## cubic In₂O₃, H interstitial defect (Hᵢ)
derived from the study of a defect (r²SCAN, against HSE06's band edges), and from the study of self-trapping (r²SCAN, with the carrier's self-interaction removed) results
energy cost of replacing a hole with a proton: -1.46 eV

## cubic Sc₂O₃
r²SCAN shifted to the HSE06 gap results
direct-transition absorption onset at α = 10 × 10⁴ cm⁻¹: 6.46 eV
direct absorption coefficient at 589 nm: 0.00 per μm
maximum theoretical PV efficiency for a 0.5-micrometer-thick absorber (direct absorption only): 0.0 %

## tetragonal Cs₂GeClBr₅ in I4mm
DFT-HSE06 results
formation energy: -1.3 eV per atom

## cubic WMo₃ in Fm3̄m, B interstitial defect (Bᵢ)
DFT-r2SCAN results
B binding energy (one added atom): -1.81 eV
relaxation volume of one B interstitial: 10.0 Å^3
M_tot(host cell + one B atom) − M_tot(host cell): 0.00 μ_B

## orthorhombic Ni₃Pt in Pmmm
DFT-r2SCAN results
formation energy: -0.1 eV per atom

## Au (100)/KCuO₂ (010)
r²SCAN+rVV10 results
minimum interfacial distance: 3.26 angstrom
dipole potential step across the interface: 2.19 eV

## tetragonal Sr₂Ag₄AuGa₃ in P4̄m2
DFT-r2SCAN results
Ag 4d orbital occupancy per atom: 9.8
silver 4d band centre (filled states only, Fermi level at zero): -5.22 eV
Au 5d orbital occupancy per atom: 9.8
gold 5d band centre (filled states only, Fermi level at zero): -4.40 eV
Ga 4s orbital occupancy per atom: 1.5
gallium 4s band centre (filled states only, Fermi level at zero): -6.22 eV

## monoclinic Au₂In₂Ga in P2₁/m
DFT-r2SCAN results
mean atomic volume: 23 Å³/atom

## orthorhombic Y₃MgAl in Cmcm
DFT-r2SCAN results
C11: 108 GPa
C12: 42.4 GPa
C13: 8.4 GPa
C22: 71.4 GPa
C23: 38.7 GPa
C33: 110 GPa

## triclinic BaGeB₂Se₆ in P1
DFT-r2SCAN results
electric field gradient V_zz at Ba: 2.60 ×10²¹ V/m²
Ba-site field-gradient asymmetry parameter: 0.49
magnitude of e²qQ/h at the Ba site: 14.9 MHz
position of the highest-frequency peak in the barium NQR spectrum: 7.72 MHz
electric field gradient V_zz at Ge: -2.16 ×10²¹ V/m²
Ge-site field-gradient asymmetry parameter: 0.49

## orthorhombic La₂Pt₈P in Amm2
rMS-RPBEl results
remark: doubtful: it includes the strain energy of another functional's geometry
formation energy: -0.9 eV per atom

## CuCrTiS4 in Imma
DFT-r2SCAN results
DOS at E_F: 0.029 per eV per atom